Computed values

According to hybrid DFT (HSE06), orthorhombic Li₂MgGeO₄ in Pmn2₁, no. 31 has a magnetization M of 0.00 μB per atom.
At the TASK level, SrCuBr4 in I4/mcm shows a magnetization M of 0.17 μB per atom.
At the DFT (r2SCAN) level, orthorhombic Y₃CrC₃ in Cmcm, no. 63 shows a magnetization M of 0.08 μB per atom.
According to DFT (r2SCAN), NiFe2Se4 in Cm has a magnetization M of 0.25 μB per atom.
At the r²SCAN+rVV10 level, rhombohedral Li₂PbCd₂₁Se₂₄ in R3, no. 146 shows a magnetization M of 0.00 μB per atom.
According to r²SCAN+U, monoclinic Ni₃Pa₂O₈ in C2/m, no. 12 has a magnetization M of 0.00 μB per atom.
According to r²SCAN+U+rVV10, rhombohedral CuNiF₂ in R3̄m, no. 166 has a magnetization M of 0.50 μB per atom.
According to hybrid DFT (HSE06), triclinic Ca₃PtV₁₂O₃₂ in P1, no. 1 (remark: the magnetic order is undecided) has a magnetization M of 0.08 μB per atom.
At the DFT (r2SCAN) level, WPt12Al3 in P4/mmm shows a magnetization M of 0.00 μB per atom.
At the DFT (r2SCAN) level, CaCo2N2 in I4/mcm shows a magnetization M of 0.00 μB per atom.
According to r²SCAN+U, tetragonal Ba₁₆AcCu₇TaTe₇O₄₈ in P4/m, no. 83 has a magnetization M of 0.00 μB per atom.
According to DFT (r2SCAN), cubic Co₄MnS₈ in F4̄3m, no. 216 has a magnetization M of 0.23 μB per atom.
At the DFT (r2SCAN) level, tetragonal RuPd₂NiGe₂(100) surface in P4₂/nmc, no. 137 (3.7 Å film) shows a magnetization M of 0.22 μB per atom.
According to DFT (r2SCAN), tetragonal Ni₂AuIn in P4/mmm, no. 123 (on the lattice of Pd2AuIn) has a magnetization M of 0.00 μB per atom.
According to DFT (r2SCAN), tetragonal ordered ScHf₀.₅Ti₀.₅RuCo in P4mm, no. 99 (+1.12% shear strain between [001] and [110]) has a magnetization M of 0.10 μB per atom.
At the DFT (r2SCAN) level, tetragonal Sc₂NiAgC in P4/mmm, no. 123 shows a magnetization M of 0.00 μB per atom.